{"formula": "NiRu3Al4", "sg": "Pmmm", "xc": "anisotropic Eliashberg theory in r2SCAN", "anisotropic Eliashberg T_c (r2SCAN, with any spin-orbit correction) [K]": 0.0}
{"formula": "Sr3Ga3Al", "sg": "Imm2", "case": "spin-orbit: if heavy", "xc": "anisotropic Eliashberg theory in r2SCAN", "anisotropic Eliashberg T_c (r2SCAN, with any spin-orbit correction) [K]": 1.5}